[r²SCAN+rVV10] monoclinic Rb2Cu2PuTe4 (C2/m): nearest-neighbour bond length d(Cu–Te) = 2.64 angstrom, nearest-neighbour bond length d(Pu–Te) = 3.06 angstrom, nearest-neighbour bond length d(Rb–Te) = 3.61 angstrom
[r²SCAN+rVV10] rhombohedral Y8AgGe3Te4 (R-3m): nearest-neighbour bond length d(Y–Ge) = 2.89 angstrom, nearest-neighbour bond length d(Y–Ag) = 2.98 angstrom, nearest-neighbour bond length d(Y–Te) = 3.06 angstrom
[r²SCAN] cubic Ca2RuH6 (Fm-3m): nearest-neighbour bond length d(Ru–H) = 1.70 angstrom, nearest-neighbour bond length d(Ca–H) = 2.54 angstrom
[r²SCAN] NiPd8Cu2 (C2/m): nearest-neighbour bond length d(Pd–Cu) = 2.64 angstrom, nearest-neighbour bond length d(Ni–Pd) = 2.68 angstrom, NN Pd–Pd separation = 2.68 angstrom
[r²SCAN] orthorhombic Sc5TiZn6 (Cmmm): nearest-neighbour bond length d(Ti–Zn) = 2.81 angstrom, nearest-neighbour bond length d(Sc–Zn) = 2.82 angstrom
[r²SCAN] tetragonal Ba2PdPt3In4 (P-4m2): nearest-neighbour bond length d(Pd–In) = 2.71 angstrom, nearest-neighbour bond length d(Pt–In) = 2.71 angstrom, nearest-neighbour bond length d(Ba–Pd) = 3.49 angstrom
[r²SCAN] monoclinic AgIn4Ga2 (Cc): NN Ga–Ga separation = 2.65 angstrom, nearest-neighbour bond length d(Ag–Ga) = 2.71 angstrom, nearest-neighbour bond length d(Ag–In) = 2.75 angstrom, nearest-neighbour bond length d(In–Ga) = 2.77 angstrom
[r²SCAN+rVV10] rhombohedral K4TlNp3Se8 (R-3m): nearest-neighbour bond length d(Np–Se) = 2.89 angstrom, nearest-neighbour bond length d(Tl–Se) = 3.05 angstrom, nearest-neighbour bond length d(K–Se) = 3.22 angstrom
[r²SCAN] Ruddlesden–Popper Na2Gd2Ti3O10: nearest-neighbour bond length d(Ti–O) = 1.75 angstrom, nearest-neighbour bond length d(Na–O) = 2.27 angstrom, nearest-neighbour bond length d(Gd–O) = 2.46 angstrom
[r²SCAN] tetragonal Ca2AgAu3Sn4 (P-4m2): nearest-neighbour bond length d(Au–Sn) = 2.63 angstrom, nearest-neighbour bond length d(Ag–Sn) = 2.76 angstrom, nearest-neighbour bond length d(Ca–Sn) = 3.43 angstrom
[r²SCAN+rVV10] CuSiF6·4H2O (P21/c): nearest-neighbour bond length d(H–O) = 0.97 angstrom, nearest-neighbour bond length d(H–F) = 1.60 angstrom, nearest-neighbour bond length d(Si–F) = 1.69 angstrom, nearest-neighbour bond length d(Cu–O) = 1.96 angstrom
[r²SCAN] tetragonal SrPd9As2 (I4_1/amd): nearest-neighbour bond length d(Pd–As) = 2.56 angstrom, nearest-neighbour bond length d(Sr–Pd) = 3.32 angstrom